1. Cs₄CrSe₄ (P4₂/nmc): r²SCAN+DMFT on the frontier bands at 600 K, paramagnetic computed paramagnetic-state energy gap from dynamical mean-field theory applied to the frontier bands 3.3 eV, persistent on-site moment m_loc with the frontier bands treated in DMFT 2 μ_B